Crystal, Space group, Theory, Remark, Result
Sn₂Mn₂Ba, I4/mmm, r2SCAN, -, volume of the conventional unit cell 265.8 Å³; number of atoms in the cell 10
rhombohedral potassium niobium oxide, -, PET-OMAD-S (machine-learned potential), -, "volume of the conventional unit cell (hexagonal axes, 15 atoms) 193.0 Å³"
ordered Mo₀.₂₅W₀.₇₅, Ama2, optB88-vdW, -, volume of the conventional unit cell (16 atoms) 261.5 Å³
HgPbTe₂, R3̄m, PET-MAD-S 1.6 (machine-learned potential), -, volume of the conventional unit cell (hexagonal axes) 380.3 Å³; number of atoms in the cell 12
CdEu₃O₄, Pm3̄m, PBE, -, volume of the conventional unit cell (Z = 1) 128.0 Å³
CaCu5-type Ni₅Y, -, MACE-MPA-0 (machine-learned potential), -, volume of the conventional unit cell (Z = 1) 82.04 Å³; volume per atom 13.67 Å³
vacancy-ordered double perovskite cesium hexachlorotungstate(IV), Fm3̄m, PET-MAD-S 1.6 (machine-learned potential), -, volume of the conventional unit cell 1073 Å³; number of formula units Z 4
ordered KBr₀.₇₅Cl₀.₂₅, Im3̄m, MACE-MPA-0 (machine-learned potential), -, volume of the conventional unit cell (16 atoms) 509.6 Å³
Ge₃Si₁₁, I4̄m2, PBEsol, -, volume of the conventional unit cell 575.4 Å³; number of atoms in the cell 28
AlAsS₄, I4̄, r2SCAN, -, volume of the conventional unit cell 289.7 Å³; number of atoms in the cell 12
ordered In₀.₅Ga₀.₅P₀.₅As₀.₅, P3m1, PET-OMAD-S (machine-learned potential), -, volume of the conventional unit cell (4 atoms) 96.27 Å³
MnS, P63/mmc, PBE, not the ground state, volume of the conventional unit cell 65.26 Å³; number of formula units Z 2; volume per atom 16.32 Å³
triclinic CaGe₂O₅, -, r2SCAN, -, volume of the conventional unit cell 181.8 Å³; number of formula units Z 2
ferrous titanate, Cc, r²SCAN+U, -, volume of the conventional unit cell 210.6 Å³; number of formula units Z 4
NaAgSrBr4, Imma, r²SCAN+rVV10, -, volume of the conventional unit cell (Z = 4) 880.0 Å³
In2GaAlSb4, Pm, LAK, -, volume of the conventional unit cell 272.6 Å³; number of atoms in the cell 8
SnCoMnTi, F4̄3m, PET-OMat-S (machine-learned potential), -, volume of the conventional unit cell 224.0 Å³; number of formula units Z 4; volume per atom 14.00 Å³
Hg₄Sn₂Se₅Te, P3m1, PBEsol, -, volume of the conventional unit cell 362.7 Å³; number of formula units Z 1
In₃Ag, P3̄m1, r2SCAN, -, volume of the conventional unit cell (Z = 1) 94.90 Å³
AuTe₂I, Pmma, LAK, -, volume of the conventional unit cell 275.7 Å³; number of formula units Z 2
B2 sodium bromide, -, PBE, -, volume of the conventional unit cell (Z = 1) 52.14 Å³; volume per atom 26.07 Å³
MnLi₂N₃, Cmc2₁, r2SCAN, -, volume of the conventional unit cell 264.2 Å³; number of atoms in the cell 24
BaZnInGa2, Imm2, PET-OMAD-S (machine-learned potential), -, volume of the conventional unit cell 230.0 Å³; number of formula units Z 2
AlIn₃P₄, Cm, SevenNet-l3i5 (machine-learned potential), -, volume of the conventional unit cell 400.0 Å³; number of formula units Z 2